Calculated properties

Calculations on Zr2VTa (R-3m) with GGA-PBEsol (remark: not the ground state) yield a magnetic moment of 0.00 μB per atom.
With r²SCAN, we obtain for Fe₉Ta₂Hf (R3̄m, No. 166) a magnetic moment of 1.53 μB per atom.
With r²SCAN, we obtain for Gd₄N₂SeS₂ (C2/m, No. 12) a magnetic moment of 0.00 μB per atom.
Calculations on InCd₂Pd (P6₃/mmc, No. 194) with r²SCAN yield a magnetic moment of 0.00 μB per atom.
Calculations on HgMn4S8 (P-1) with r2SCAN+rVV10 yield a magnetic moment of 0.00 μB per atom.
Calculations on NbZrFeCaO₇ (C2/c, No. 15) with r2SCAN+U yield a magnetic moment of 0.00 μB per atom.
With r²SCAN, we obtain for B20 RhSi (P213) a magnetic moment of 0.00 μB per atom.
Calculations on PaCdTlBr₆ (P3̄1c, No. 163) with r2SCAN+rVV10 yield a magnetic moment of 0.22 μB per atom.
With r²SCAN, we obtain for MoZn₂O₅ (Pnnm, No. 58) a magnetic moment of 0.00 μB per atom.
With r²SCAN, we obtain for Sn₂Ga₃Fe₅ (Cmcm, No. 63) a magnetic moment of 1.18 μB per atom.
Calculations on eta-Nb3Fe3N (Fd-3m) with r²SCAN yield a magnetic moment of 1.00 μB per atom.
With r²SCAN, we obtain for Zr₂Sr₃O₆ (Cmc2₁, No. 36) a magnetic moment of 0.00 μB per atom.
With HSE06+D3(BJ), we obtain for V2Se3Te (P-6m2) (on the lattice of Mo2Se3Te) a magnetic moment of 0.35 μB per atom.
Calculations on AlCo₅ (C2/m, No. 12) with r²SCAN yield a magnetic moment of 1.49 μB per atom.
With r²SCAN, we obtain for Co₂FeMn₂ (R3̄m, No. 166) a magnetic moment of 0.00 μB per atom.
With r²SCAN, we obtain for PdCo₃Sb₁₂ (R3̄, No. 148) a magnetic moment of 0.05 μB per atom.
Calculations on TiICl2 (P-1) with r2SCAN+U+rVV10 (remark: the magnetic order is undecided) yield a magnetic moment of 0.25 μB per atom.
With r2SCAN+D3(BJ)-ATM, we obtain for WMoSc₂Mg₂O₈ (C2/m, No. 12) (+1.5% strain along [010], no Poisson relaxation) (remark: not the ground state) a magnetic moment of 0.00 μB per atom.
Calculations on Cs2BiHgI6 (P21/c) with r2SCAN+rVV10 yield a magnetic moment of 0.00 μB per atom.
Calculations on Cs5SnP3 (P21/c) with r²SCAN yield a magnetic moment of 0.00 μB per atom.
With r2SCAN+U, we obtain for NiCdCl₅ (C2/c, No. 15) a magnetic moment of 0.00 μB per atom.
Calculations on Al₂LiSiB₃O₁₀ (P1̄, No. 2) with r²SCAN yield a magnetic moment of 0.00 μB per atom.
With r2SCAN+rVV10, we obtain for Ga₂Mn₂S₅ (P3̄m1, No. 164) (remark: not the ground state) a magnetic moment of 1.11 μB per atom.
Calculations on Ni₂Na₄Rb₂O₅ (Pnnm, No. 58) with r2SCAN+rVV10 yield a magnetic moment of 0.00 μB per atom.
With GGA-PBEsol, we obtain for Tl₆CdCs₆Ge₆ (R3̄, No. 148) a magnetic moment of 0.00 μB per atom.
With r²SCAN, we obtain for Fe₁₄La₂C (P4₂/mnm, No. 136) a magnetic moment of 2.01 μB per atom. When Fe14La2C (phase not stated) is measured, the saturation moment per atom is 1.62 μB (4.2 K, applied field up to 7 T).
Calculations on ZnHfB₂O₆ (R3̄, No. 148) with r2SCAN+rVV10 yield a magnetic moment of 0.00 μB per atom.
Calculations on RuNb (P4/mmm, No. 123) with r²SCAN yield a magnetic moment of 0.21 μB per atom.
Calculations on manganese diboride (P6₃/mmc, No. 194) with GGA-PBEsol yield a magnetic moment of 0.19 μB per atom. As measured, MnB2 (AlB2 type, P6/mmm) has a saturation moment per atom of 0.0633 μB.
Calculations on Ru₄V₃Zr (Im3̄m, No. 229) with GGA-PBEsol yield a magnetic moment of 0.19 μB per atom.
With r2SCAN+rVV10, we obtain for C12H12MnN10O2 (P21/c) a magnetic moment of 0.00 μB per atom.
Calculations on NiMnTi2N4 (P4/mmm) with r²SCAN yield a magnetic moment of 0.44 μB per atom.